Simulation summary

crystal & symmetry & method & magnetic moment [μB per atom] \\
\hline
InMoO$_{6}$ & P2$_{1}$/c & r2SCAN+rVV10 & 0.00 \\